Calculated properties

- orthorhombic Ni5Sc6 [Immm]: r²SCAN shear modulus 40 GPa, Young's modulus 106 GPa
- cubic InNbZr6 [Pm-3]: r²SCAN shear modulus 32.4 GPa, Young's modulus 87.8 GPa, Poisson ratio 0.36, density 7.06 g/cm³, hydrostatic bulk modulus 101 GPa, universal anisotropy index 0.07